First-principles data

At the r²SCAN level, NpMn2Ge2 (I4/mmm) shows a quadrupole coupling size (Ge) of 37.4 MHz and a highest NQR line (Ge) of 6.22 MHz. At the r²SCAN level, Ca2MgGe2 (calcium magnesium germanide) (P4/mbm) shows a quadrupole coupling size (Mg) of 6.78 MHz, a highest NQR line (Mg) of 2.03 MHz, a field gradient Vzz (Ge) of -8.97 ×10²¹ V/m², a field gradient's asymmetry (Ge) of 0.40, a quadrupole coupling size (Ge) of 42.5 MHz and a highest NQR line (Ge) of 6.99 MHz. At the r²SCAN level, Ni2PtCu intermetallic (Cmmm) shows a quadrupole coupling size (Cu) of 9.87 MHz and a highest NQR line (Cu) of 5.05 MHz. At the r²SCAN level, Ta3VCr7Al intermetallic (P3m1) shows a quadrupole coupling size (Al) of 0.845 MHz and a highest NQR line (Al) of 0.253 MHz. According to r2SCAN+U, Na2PuBr2Cl4 (C2/m) has a quadrupole coupling size (Br) of 111 MHz, a highest NQR line (Br) of 57.7 MHz, a field gradient Vzz (Cl) of 4.88 ×10²¹ V/m², a field gradient's asymmetry (Cl) of 0.31, a quadrupole coupling size (Cl) of 9.64 MHz and a highest NQR line (Cl) of 4.90 MHz. According to r²SCAN, LaPt3Ga2 intermetallic (P6/mmm) has a quadrupole coupling size (Ga) of 31.9 MHz and a highest NQR line (Ga) of 15.9 MHz. According to r²SCAN, Sc2Ni3Zn2 intermetallic (R-3m) has a quadrupole coupling size (Zn) of 14.7 MHz and a highest NQR line (Zn) of 4.41 MHz. According to r²SCAN, MgPtAuIn intermetallic (P4mm) has a quadrupole coupling size (In) of 60.4 MHz and a highest NQR line (In) of 10.1 MHz. At the r²SCAN level, HfRhPdZn intermetallic (I-4m2) shows a quadrupole coupling size (Zn) of 5.01 MHz and a highest NQR line (Zn) of 1.50 MHz. According to r²SCAN, NiPdAl2 (P4/mmm) has a quadrupole coupling size (Pd) of 11.5 MHz, a highest NQR line (Pd) of 3.46 MHz and a field gradient Vzz (Al) of -0.02 ×10²¹ V/m². According to r²SCAN, MgHg(SO4)2 (C2/m) has a quadrupole coupling size (S) of 2.97 MHz and a highest NQR line (S) of 1.50 MHz. According to r²SCAN, Mg2NiGa intermetallic (P6_3/mmc) has a quadrupole coupling size (Ni) of 2.87 MHz, a highest NQR line (Ni) of 1.44 MHz, a field gradient Vzz (Ga) of 12.7 ×10²¹ V/m², a field gradient's asymmetry (Ga) of 0.00, a quadrupole coupling size (Ga) of 52.7 MHz and a highest NQR line (Ga) of 26.3 MHz. At the r2SCAN+rVV10 level, C11H8Cl2N2OS (P-1) shows a quadrupole coupling size (S) of 28.1 MHz and a highest NQR line (S) of 14.6 MHz. At the r²SCAN level, Mg3ZrZn4 intermetallic (P4/mmm) shows a quadrupole coupling size (Zn) of 6.10 MHz and a highest NQR line (Zn) of 1.64 MHz. According to r²SCAN, Na2LaAtO6 (R-3) has a quadrupole coupling size (La) of 25.7 MHz, a highest NQR line (La) of 5.51 MHz, a field gradient Vzz (At) of -1.37 ×10²¹ V/m², a field gradient's asymmetry (At) of 0.00, a field gradient Vzz (O) of 14.3 ×10²¹ V/m² and a field gradient's asymmetry (O) of 0.04. According to r²SCAN, BaPd12Ge6 (R-3m) has a quadrupole coupling size (Ge) of 23.6 MHz and a highest NQR line (Ge) of 3.77 MHz. At the r²SCAN level, Ba2IF3 (P-3m1) shows a quadrupole coupling size (I) of 113 MHz and a highest NQR line (I) of 34.0 MHz. At the r2SCAN+rVV10 level, RbLiSnCl4 (P21/m) shows a quadrupole coupling size (Li) of 0.091 MHz, a highest NQR line (Li) of 0.047 MHz, a field gradient Vzz (Sn) of -9.13 ×10²¹ V/m² and a field gradient's asymmetry (Sn) of 0.68. At the r²SCAN level, La2MgZn intermetallic (P4/mmm) shows a quadrupole coupling size (Mg) of 1.10 MHz, a highest NQR line (Mg) of 0.330 MHz, a field gradient Vzz (Zn) of -0.39 ×10²¹ V/m², a field gradient's asymmetry (Zn) of 0.00, a quadrupole coupling size (Zn) of 1.16 MHz and a highest NQR line (Zn) of 0.347 MHz. According to r²SCAN, VCoRhGe (I-4m2) has a quadrupole coupling size (Co) of 1.97 MHz, a highest NQR line (Co) of 0.422 MHz, a field gradient Vzz (Rh) of 1.24 ×10²¹ V/m², a field gradient's asymmetry (Rh) of 0.00, a field gradient Vzz (Ge) of 4.75 ×10²¹ V/m² and a field gradient's asymmetry (Ge) of 0.00. At the r²SCAN level, GdPdAuSi2 (I-4m2) shows a quadrupole coupling size (Pd) of 15.1 MHz and a highest NQR line (Pd) of 4.54 MHz. According to r2SCAN+rVV10, CH8BeF4LiNO (P2_1/c) has a quadrupole coupling size (O) of 8.15 MHz, a highest NQR line (O) of 2.22 MHz, a field gradient Vzz (N) of 2.10 ×10²¹ V/m², a field gradient's asymmetry (N) of 0.18, a quadrupole coupling size (N) of 1.04 MHz and a highest NQR line (N) of 0.824 MHz. According to r²SCAN, CaScMgPt2 intermetallic (I-4m2) has a quadrupole coupling size (Sc) of 7.92 MHz, a highest NQR line (Sc) of 1.70 MHz, a field gradient Vzz (Mg) of 0.40 ×10²¹ V/m², a field gradient's asymmetry (Mg) of 0.00, a quadrupole coupling size (Mg) of 1.91 MHz and a highest NQR line (Mg) of 0.574 MHz. According to r2SCAN+rVV10, HfGe2F8 (C2/m) has a quadrupole coupling size (Ge) of 101 MHz and a highest NQR line (Ge) of 16.8 MHz. At the r²SCAN level, Zr2CuZn intermetallic (P4/mmm) shows a quadrupole coupling size (Cu) of 9.87 MHz, a highest NQR line (Cu) of 4.94 MHz, a field gradient Vzz (Zn) of -0.70 ×10²¹ V/m², a field gradient's asymmetry (Zn) of 0.00, a quadrupole coupling size (Zn) of 2.08 MHz and a highest NQR line (Zn) of 0.623 MHz. According to r²SCAN, MgZr2Sn intermetallic (P4/mmm) has a quadrupole coupling size (Zr) of 22.1 MHz, a highest NQR line (Zr) of 5.93 MHz, a field gradient Vzz (Sn) of -8.57 ×10²¹ V/m² and a field gradient's asymmetry (Sn) of 0.00. At the r2SCAN+U level, Bi2MnF11 (bismuth manganese fluoride) (C2/c) shows a quadrupole coupling size (Mn) of 26.3 MHz and a highest NQR line (Mn) of 7.86 MHz. According to r2SCAN+rVV10, C12H9ClN2S (P-1) has a quadrupole coupling size (Cl) of 67.8 MHz and a highest NQR line (Cl) of 34.0 MHz. According to r2SCAN+U+rVV10, KCu2TcBr8 (potassium copper technetium bromide) (P-1) has a quadrupole coupling size (Cu) of 29.6 MHz, a highest NQR line (Cu) of 16.2 MHz, a field gradient Vzz (Tc) of -6.85 ×10²¹ V/m², a field gradient's asymmetry (Tc) of 0.53, a quadrupole coupling size (Tc) of 21.4 MHz and a highest NQR line (Tc) of 3.48 MHz. According to r²SCAN, LaNi2SbAs (P4/nmm) has a quadrupole coupling size (Sb) of 48.8 MHz, a highest NQR line (Sb) of 14.6 MHz, a field gradient Vzz (As) of -9.76 ×10²¹ V/m², a field gradient's asymmetry (As) of 0.00, a quadrupole coupling size (As) of 73.4 MHz and a highest NQR line (As) of 36.7 MHz. At the r²SCAN level, Ca2CoGa4Ge2 (calcium cobalt gallium germanide) (I4/mmm) shows a quadrupole coupling size (Co) of 6.12 MHz, a highest NQR line (Co) of 1.31 MHz, a field gradient Vzz (Ga) of 9.19 ×10²¹ V/m², a field gradient's asymmetry (Ga) of 0.64, a quadrupole coupling size (Ga) of 38.0 MHz and a highest NQR line (Ga) of 20.3 MHz. According to r²SCAN, CuMgZn2S4 (I-42m) has a quadrupole coupling size (Mg) of 0.868 MHz, a highest NQR line (Mg) of 0.260 MHz, a field gradient Vzz (Zn) of 0.21 ×10²¹ V/m², a field gradient's asymmetry (Zn) of 0.00, a quadrupole coupling size (Zn) of 0.628 MHz and a highest NQR line (Zn) of 0.188 MHz.